Computed values

1. Zn3In2F8 (C2/m, No. 12): DFT-r2SCAN high-frequency dielectric constant ε∞ (r2SCAN) 2.89
2. YBiO3 (P4/nmm): DFT-r2SCAN high-frequency dielectric constant ε∞ (r2SCAN) 5.32
3. Cu2InAlTe4 (I-4, No. 82): DFT-r2SCAN high-frequency dielectric constant ε∞ (r2SCAN) 9.93
4. CsSrAsO3 (P213): DFT-r2SCAN high-frequency dielectric constant ε∞ (r2SCAN) 2.89
5. InAsSe (Pnma, No. 62): DFT-r2SCAN high-frequency dielectric constant ε∞ (r2SCAN) 9.49
6. LaMoN3 (Pna2_1, No. 33): DFT-r2SCAN high-frequency dielectric constant ε∞ (r2SCAN) 8.56
7. NaYGeO4 (Pnma): DFT-r2SCAN high-frequency dielectric constant ε∞ (r2SCAN) 3.07
8. ZnAl2Se4 (Fd-3m, No. 227): DFT-r2SCAN high-frequency dielectric constant ε∞ (r2SCAN) 7.05
9. BaPbV2O7 (P2_1/c, No. 14): DFT-r2SCAN high-frequency dielectric constant ε∞ (r2SCAN) 4.18
10. CdAlSbS (Pca21): DFT-r2SCAN high-frequency dielectric constant ε∞ (r2SCAN) 7.73
11. LaPtSb (F-43m, No. 216): DFT-r2SCAN high-frequency dielectric constant ε∞ (r2SCAN) 20.21
12. Sr3Sc(BO3)3 (R-3, No. 148): DFT-r2SCAN high-frequency dielectric constant ε∞ (r2SCAN) 3.15